| Formula | Symmetry | Theory | Electronic heat capacity coefficient [mJ/(mol K²)] |
|---|---|---|---|
| Ti2Ta2Zn | Fmmm | PBEsol+DMFT | 17.700 |
| TaNbMo$_2$C$_2$ | P3m1, #156 | PBEsol+DMFT | 5.496 |